Cu3TaTe2Se2 in Cmm2, bands: hse06, direction: fastest, kelvin: 300, field: 100, length: 50, mass: 1.1 by ensemble Monte Carlo (on r²SCAN's valleys corrected by HSE06, with an input set by hand) (remark: with an input chosen by hand) -> peak electron drift velocity 0.15 10⁷ cm/s, field E at which electron vd reaches 90% of v_max 95 kV/cm, relative decrease in electron velocity between the peak-velocity field and twice that field 6 %, drift velocity of electrons in an electric field of 100 kV/cm 0.14 10⁷ cm/s, ensemble-averaged electron energy at a field strength of 100 kV/cm 0.072 eV, electron v_avg from x = 0 to 50 nm under an applied field of 100 kV/cm 0.14 10⁷ cm/s